First-principles data

Compound	Space group	Method	Result
ZnBa3O4	R-3c	DFT (r2SCAN)	total spin moment per formula unit 0.00 μB
Ba2KPCl2	P6_3/mmc	r2SCAN+rVV10	total magnetic moment 0.00 μB per formula unit
AlGaNi6	P4/mmm	DFT (r2SCAN)	total spin moment per formula unit 1.83 μB
YCu2ScTe4	I-4	r2SCAN+rVV10	total magnetic moment 0.00 μB/formula unit